formula, space group, case, method, remark, result
2H-WS₂, -, defect pair of a substitutional rhenium impurity at the tungsten site and a sulfur vacancy, HSE06, the donor level of Re_W is probably too deep, binding energy for Re_W• + V_S× ⇌ (Re_W–V_S)• (positive = bound) 0.08 eV; binding energy for Re_W× + V_S× ⇌ (Re_W–V_S)× (positive = bound) 1.01 eV; binding energy for Re_W× + V_S′ ⇌ (Re_W–V_S)′ (positive = bound) 1.19 eV
tetragonal TaGe₂, No. 139, -, r2SCAN, -, bulk elastic modulus 162 GPa